First-principles data

[r2SCAN] B1 Cu1 Hg2 S4 (space group I-4): average Cu Bader charge = 0.54 e, average Hg Bader charge = 0.58 e, average B Bader charge = 1.60 e, average S Bader charge = -0.83 e
[r2SCAN+rVV10] Ba4 Zn3 (space group I4/mmm): average Ba Bader charge = 0.79 e, average Zn Bader charge = -1.05 e
[r2SCAN] Ag1 Mg3 Pt2 (space group P4/mmm): average Mg Bader charge = 1.60 e, average Pt Bader charge = -1.83 e, average Ag Bader charge = -1.16 e
[r2SCAN+rVV10] C12H17N3O2 (space group P-1): average C Bader charge = 0.35 e, average H Bader charge = 0.14 e, average O Bader charge = -1.25 e, average N Bader charge = -1.33 e
[r2SCAN] Au2 In3 La3 (space group P-62m): average La Bader charge = 1.46 e, average Au Bader charge = -1.39 e, average In Bader charge = -0.53 e
[r2SCAN+rVV10] Ge1 Hg1 Se1 (space group P3m1): average Hg Bader charge = 0.00 e, average Ge Bader charge = 0.62 e, average Se Bader charge = -0.62 e
[r2SCAN] LiBS3 (space group Pnma): average Li Bader charge = 0.89 e, average B Bader charge = 1.58 e, average S Bader charge = -0.83 e
[r2SCAN] C1 Rh3 Tb1 (space group Pm-3m): average Tb Bader charge = 1.61 e, average Rh Bader charge = -0.27 e, average C Bader charge = -0.79 e
[r2SCAN+rVV10] Mn1 Se5 Sn1 Sr2 (space group Cmc21): average Sr Bader charge = 1.52 e, average Mn Bader charge = 1.09 e, average Sn Bader charge = 1.34 e, average Se Bader charge = -1.09 e
[r2SCAN] Ir2 La1 Sb1 Sn1 (space group P4/nmm): average La Bader charge = 1.62 e, average Ir Bader charge = -1.21 e, average Sn Bader charge = 0.49 e, average Sb Bader charge = 0.32 e
[r2SCAN] Au1 Nb1 Ni1 (space group C2/m): average Nb Bader charge = 1.15 e, average Ni Bader charge = -0.45 e, average Au Bader charge = -0.70 e
[r2SCAN] Y3ScS6 (space group P21/m): average Y Bader charge = 2.04 e, average Sc Bader charge = 1.89 e, average S Bader charge = -1.33 e